compound  space group  case  method  remark  net spin moment [μ_B/atom]
In18RuMoReO36  P3  -  r²SCAN  the magnetic order is undecided  0.05
α-Sr2CrO4  I4/mmm  -  GGA-PBEsol  -  0.28
RbLiNpCl5  C2/c  -  r²SCAN+rVV10  -  0.00
FeCo2AlC  P4/mmm  +2% equibiaxial strain in (100)  LDA  -  0.15
MnF2  I4/mmm  -  PBEsol+SOC  -  0.00
FeCo3Ag  Cmcm  lattice parameters set to FePd3Ag values  HISS  -  1.86
ZnInSbTe  Cc  -  r²SCAN+rVV10  -  0.00
Cs3AgMn2Br8  P-3m1  -  r²SCAN+U+rVV10  -  0.00
gadolinium aluminum garnet (Gd3Al5O12)  -  -  r²SCAN  -  0.00
Sr3TiMoO7  Imm2  -  r²SCAN+U  -  0.00
Ba6AgZn2  Immm  -  r²SCAN  -  0.01
Lu2CoRu3  R-3m  -  r²SCAN  -  0.14
Gd3AgGeS7  P63  -  r²SCAN  -  0.58
Ca6Cr2N6H  R-3  -  r²SCAN  the magnetic order is undecided  0.00
Ni3Pt4Sb  I4/mmm  -  r²SCAN  -  0.38
CoNi2  P-3m1  -  r²SCAN  -  1.07
ZnIn2SnP4  I-4  -  r²SCAN+rVV10  -  0.00
Sr4CuZnW2O12  P4/m  -  r²SCAN  -  0.00
Mn2CrSe3S  Cm  -  r²SCAN  -  0.00
BaMoS3  Pnma  -  r²SCAN  -  0.00
Ti2AgC  R-3m  -  r²SCAN  -  0.15
CaIn3Ge4  I-4m2  -  r²SCAN  -  0.00
Y2Zr6P9  P-31m  -  r²SCAN  -  0.00
KNaMgSnSe4  P422  -  r²SCAN+rVV10  -  0.00
BaPtRhO6  P312  -  r²SCAN  -  0.00
ScCl  R-3m  -  r²SCAN  the magnetic order is undecided  0.42
SrNiSn  Pnma  -  r²SCAN  -  0.00
CdPuF6  R-3m  -  r²SCAN+U  -  0.50
Mg2NbN3  P21/c  -  r²SCAN  -  0.00
AgCu2PO4  P1  -  r²SCAN+rVV10  -  0.01
YCo4Zn  F-43m  -  r²SCAN  -  0.99
Fe5Pb  P4/mmm  -  r²SCAN+SOC  -  2.32